DFT results

Crystal; Symmetry; Functional; Result
kesterite-type copper zinc germanium sulfide; -; GW (G0W0 from r²SCAN); "quasi-particle pole strength at the valence band top 0.71; quasiparticle weight at the conduction band minimum 0.77"
Zn2Ge3O8; P4332; GW (G0W0 from r²SCAN); "quasi-particle pole strength at the valence band top 0.79; quasiparticle weight at the conduction band minimum 0.84"
huntite-type lanthanum scandium borate; -; GW (G0W0 from r²SCAN); quasi-particle pole strength at the valence band top 0.78
wurtzite-stannite copper cadmium germanium selenide; -; GW (G0W0 from HSE06); "quasi-particle pole strength at the valence band top 0.75; quasiparticle weight at the conduction band minimum 0.79"
CuAlTeSe; Cc; GW (G0W0 from r²SCAN); "quasi-particle pole strength at the valence band top 0.73; quasiparticle weight at the conduction band minimum 0.79"
Cu2InGaSe4; I-4; GW (G0W0 from r²SCAN); "quasi-particle pole strength at the valence band top 0.66; quasiparticle weight at the conduction band minimum 0.73"